First-principles data

Crystal	Space group	Method	Result
Pb<sub>4</sub>SSe<sub>3</sub>	R-3m, rhombohedral	HSE	unit-cell volume (hexagonal axes) 687.8 Å³; number of formula units Z 3; volume per atom 28.66 Å³
Ag<sub>2</sub>GaInS<sub>4</sub>	I-42m, tetragonal	PET-MAD-S 1.6+D3(BJ) (machine-learned potential)	unit-cell volume (16 atoms) 361.0 Å³; volume per atom 22.56 Å³